DFT results

Y2TaNbO8 (space group P2) was studied in HSE, where its conventional cell volume equals 146.4 Å³, its number of formula units Z equals 1 and its volume per atom equals 12.20 Å³. Cd2Mg5Zn3Te10 (space group Pm) was studied in GGA-PBEsol, where its unit cell volume equals 637.6 Å³ and its number of formula units Z equals 1. GaAl3N3P (space group Amm2) was studied in HSE, where its cell volume V (16 atoms) equals 203.4 Å³. Within N12, GaY2Ag (space group Fm-3m) is found to have a unit-cell volume (Z = 4) of 364.6 Å³. Within LDA, Hf2ZrSe2Te4 (space group P3m1) is found to have a cell volume V (9 atoms) of 236.4 Å³. Cs2GeI4 (space group I4/mmm) was studied in PET-OMAD-S (machine-learned potential), where its cell volume (14 atoms) equals 632.6 Å³. Within GGA-PBEsol, ScBiOS2 (space group Ima2) is found to have a cell volume V of 369.9 Å³ and a number of atoms in the cell of 20. Within GGA-PBEsol, MoNi2Sn (space group Fm-3m) is found to have a volume of the unit cell of 221.7 Å³, a number of atoms in the cell of 16 and a volume per atom of 13.86 Å³. SnSi2O6 (space group C2) was studied in rigid-ion Morse (force field) (remark: doubtful: it relaxed to a cell whose proportions differ from the given one's by over 8%), where its unit cell volume equals 266.7 Å³ and its number of atoms in the cell equals 18. delafossite LaCuO2 (space group R-3m) was studied in PET-OMAD-S (machine-learned potential), where its cell volume (hexagonal axes) equals 216.1 Å³ and its number of formula units Z equals 3. Sc4V23FeGe24 (space group C2) was studied in r²SCAN, where its conventional cell volume (Z = 2) equals 1562 Å³. Within BEEF-vdW, beta-beryllium diiodide is found to have a cell volume of 3578 Å³ and a number of formula units Z of 32. LaC (space group C2/m) was studied in r2SCAN+rVV10, where its unit cell volume (Z = 4) equals 198.2 Å³. Within GGA-PBEsol, Zr2SbP (space group P6_3/mmc) is found to have a volume of the conventional unit cell of 164.3 Å³, a number of atoms in the cell of 8 and a volume per atom of 20.53 Å³. Within r2SCAN+D4, SbAsSeS2 (space group P2_1/c) is found to have a volume of the unit cell of 523.4 Å³ and a number of formula units Z of 4. Within r²SCAN, Co2Pt3Ni2 (space group Cm) is found to have a unit cell volume (Z = 2) of 181.6 Å³. Y2ZrRh3 (space group P-3m1) was studied in GGA-PBEsol, where its unit cell volume (6 atoms) equals 111.9 Å³. ZrMg3 (space group Pm-3m) was studied in PET-OMat-S (machine-learned potential), where its unit cell volume equals 88.96 Å³, its number of formula units Z equals 1 and its volume per atom equals 22.24 Å³. Within GGA-PBEsol, Ta2AsP (space group Imm2) is found to have a volume of the conventional unit cell of 130.1 Å³ and a number of formula units Z of 2. La4Os6O19 (space group I23) was studied in r²SCAN, where its unit cell volume equals 740.7 Å³, its number of atoms in the cell equals 58 and its volume per atom equals 12.77 Å³. Li4PbSe2I2 (space group P4/mmm) was studied in MACE-MPA-0 (machine-learned potential), where its unit cell volume (Z = 1) equals 259.2 Å³ and its volume per atom equals 28.80 Å³. CuBGeS4 (space group I-4) was studied in PET-MAD-S 1.6 (machine-learned potential), where its unit cell volume equals 251.7 Å³ and its number of atoms in the cell equals 14. Within GGA-PBE, RbLiTe2 (space group P63/mmc) is found to have a unit cell volume (8 atoms) of 309.9 Å³. Within r²SCAN, Be2Si2As3P (space group C2) is found to have a unit cell volume (16 atoms) of 293.9 Å³. zinc-blende CuCl (space group F-43m) was studied in HSE, where its cell volume V (Z = 4) equals 161.6 Å³. GeNi3Si2 (space group P4mm) was studied in r²SCAN, where its unit cell volume equals 75.58 Å³ and its number of atoms in the cell equals 6. NbWO4 (space group I-4m2) was studied in LDA, where its unit-cell volume (Z = 2) equals 128.8 Å³ and its volume per atom equals 10.73 Å³. Within r²SCAN, Y3ZnN (space group Pnma) is found to have a conventional cell volume (Z = 4) of 425.2 Å³. PrNiBi2 (space group P4/nmm) was studied in r²SCAN, where its unit cell volume equals 205.5 Å³, its number of formula units Z equals 2 and its volume per atom equals 25.69 Å³. Within r2SCAN+SOC, InGaSbAs (space group P4/nmm) is found to have a unit cell volume of 191.3 Å³, a number of atoms in the cell of 8 and a volume per atom of 23.91 Å³. Within LDA, Ga3AlSbP3 (space group Pm) is found to have a conventional cell volume (8 atoms) of 174.5 Å³ and a volume per atom of 21.81 Å³. Si3O4 (space group P2) was studied in r²SCAN, where its unit-cell volume equals 1086 Å³, its number of atoms in the cell equals 77 and its volume per atom equals 14.10 Å³.